When Tl3Sb2Te4I in R-3m is calculated with r2SCAN+rVV10, the magnetization M is 0.00 μB/atom.